First-principles data

ZnGa$_{2}$SiAs$_{4}$ in #121
functional: HISS
unit cell volume: 349.8 Å³
number of formula units Z: 2

TiMoSi4 in F222
functional: PBEsol
unit cell volume (24 atoms): 324.5 Å³